{"formula": "CsRbNaP", "sg": "P-3m1", "xc": "r2SCAN+rVV10", "Cs-site Vzz [×10²¹ V/m²]": 0.027, "quadrupole asymmetry parameter for cesium": 0.00, "Cs NQCC (absolute value) [MHz]": 0.0022, "highest Cs NQR frequency [MHz]": 0.0005, "Rb-site Vzz [×10²¹ V/m²]": -1.37, "quadrupole asymmetry parameter for rubidium": 0.00}
{"formula": "AgBiCu2F8", "sg": "I422", "xc": "r2SCAN+U", "Ag-site Vzz [×10²¹ V/m²]": 2.56, "quadrupole asymmetry parameter for silver": 0.00, "Bi-site Vzz [×10²¹ V/m²]": 0.41, "quadrupole asymmetry parameter for bismuth": 0.00, "Bi NQCC (absolute value) [MHz]": 4.19, "highest Bi NQR frequency [MHz]": 0.698}
{"formula": "fluorpyromorphite (Pb5(PO4)3F)", "xc": "DFT (r2SCAN)", "P-site Vzz [×10²¹ V/m²]": -0.95, "quadrupole asymmetry parameter for phosphorus": 0.82, "F-site Vzz [×10²¹ V/m²]": -3.24, "quadrupole asymmetry parameter for fluorine": 0.00}
{"formula": "La4NiIn", "sg": "C2/c", "xc": "DFT (r2SCAN)", "Ni-site Vzz [×10²¹ V/m²]": 8.46, "quadrupole asymmetry parameter for nickel": 0.67, "Ni NQCC (absolute value) [MHz]": 33.1, "highest Ni NQR frequency [MHz]": 17.8, "In-site Vzz [×10²¹ V/m²]": 7.42, "quadrupole asymmetry parameter for indium": 0.82}
{"formula": "MgHf2Zr", "sg": "P4mm", "xc": "DFT (r2SCAN)", "Mg-site Vzz [×10²¹ V/m²]": -1.07, "quadrupole asymmetry parameter for magnesium": 0.00, "Mg NQCC (absolute value) [MHz]": 5.14, "highest Mg NQR frequency [MHz]": 1.54, "Zr-site Vzz [×10²¹ V/m²]": -0.56, "quadrupole asymmetry parameter for zirconium": 0.00}
{"formula": "AuSnSb2", "sg": "Cmmm", "xc": "r2SCAN+rVV10", "Sn-site Vzz [×10²¹ V/m²]": 3.13, "quadrupole asymmetry parameter for tin": 0.34, "Sb-site Vzz [×10²¹ V/m²]": 8.38, "quadrupole asymmetry parameter for antimony": 0.41, "Sb NQCC (absolute value) [MHz]": 110, "highest Sb NQR frequency [MHz]": 32.0}
{"formula": "BaNiIrAs2", "sg": "I-4m2", "xc": "DFT (r2SCAN)", "Ba-site Vzz [×10²¹ V/m²]": -7.69, "quadrupole asymmetry parameter for barium": 0.00, "Ba NQCC (absolute value) [MHz]": 43.9, "highest Ba NQR frequency [MHz]": 21.9, "Ni-site Vzz [×10²¹ V/m²]": -2.61, "quadrupole asymmetry parameter for nickel": 0.00}
{"formula": "Ti2SiP3", "sg": "P-4m2", "xc": "DFT (r2SCAN)", "Ti-site Vzz [×10²¹ V/m²]": 1.33, "quadrupole asymmetry parameter for titanium": 0.46, "Ti NQCC (absolute value) [MHz]": 7.93, "highest Ti NQR frequency [MHz]": 1.66, "Si-site Vzz [×10²¹ V/m²]": -6.50, "quadrupole asymmetry parameter for silicon": 0.00}
{"formula": "Ag2NbF8", "sg": "C2/m", "xc": "r2SCAN+rVV10", "Ag-site Vzz [×10²¹ V/m²]": 8.01, "quadrupole asymmetry parameter for silver": 0.87, "Nb-site Vzz [×10²¹ V/m²]": 3.90, "quadrupole asymmetry parameter for niobium": 0.24, "Nb NQCC (absolute value) [MHz]": 30.2, "highest Nb NQR frequency [MHz]": 5.01}
{"formula": "BaRh4As2", "sg": "P42/mnm", "xc": "DFT (r2SCAN)", "As-site Vzz [×10²¹ V/m²]": 3.33, "quadrupole asymmetry parameter for arsenic": 0.88, "As NQCC (absolute value) [MHz]": 25.0, "highest As NQR frequency [MHz]": 14.0}
{"formula": "Sc3N2S", "sg": "P63/mmc", "xc": "DFT (r2SCAN)", "N-site Vzz [×10²¹ V/m²]": 0.28, "quadrupole asymmetry parameter for nitrogen": 0.00, "N NQCC (absolute value) [MHz]": 0.138, "highest N NQR frequency [MHz]": 0.103, "S-site Vzz [×10²¹ V/m²]": 3.53, "quadrupole asymmetry parameter for sulfur": 0.00}
{"formula": "Y3Se2S", "sg": "P-3m1", "xc": "DFT (r2SCAN)", "Se-site Vzz [×10²¹ V/m²]": 1.12, "quadrupole asymmetry parameter for selenium": 0.00, "S-site Vzz [×10²¹ V/m²]": -0.61, "quadrupole asymmetry parameter for sulfur": 0.00, "S NQCC (absolute value) [MHz]": 1.03, "highest S NQR frequency [MHz]": 0.515}